First-principles data

| crystal | space group | system | theory | result |
|---|---|---|---|---|
| Co2FeAl(110) (Fm-3m)/LiPd(10-10) (P-6m2) interface | - | - | r²SCAN+rVV10 | work of separation 3.83 J m⁻²; d_min (film–substrate) 2.51 Å; Φ(film) − Φ(substrate) 0.23 eV |
| boron nitride (BN) | P-6m2 | -4.5% uniaxial strain along [1-100] | rVV10 | lowest Γ-point phonon frequency excluding acoustic modes (imaginary reported as negative) 37.75 cm⁻¹ |